We ran PBEsol on Sc2LaAlO6 (R3) and found that its unit cell volume (hexagonal axes, 30 atoms) is 341.8 Å³.
When Cu2ZrS3 (Cc) is calculated with PBEsol, the unit cell volume (Z = 4) is 462.7 Å³.
When TiPt4 (I4/m) is calculated with r2SCAN+rVV10, the unit cell volume is 150.5 Å³, the number of formula units Z is 2 and the volume per atom is 15.05 Å³.
When VRhCoPd (Pmmm) is calculated with LDA, the unit cell volume is 49.44 Å³, the number of atoms in the cell is 4 and the volume per atom is 12.36 Å³.
When CdZnTe2 (P3m1) is calculated with PBE, the unit cell volume is 130.1 Å³ and the number of formula units Z is 1.
When BaPt4Si (Cmcm) is calculated with r²SCAN, the unit cell volume (24 atoms) is 474.7 Å³.
We ran r²SCAN on HfV2O7 (Pa-3) and found that its unit cell volume (Z = 4) is 698.5 Å³.
When InAl3As4 (P-43m) is calculated with r²SCAN, the unit cell volume (8 atoms) is 193.1 Å³ and the volume per atom is 24.14 Å³.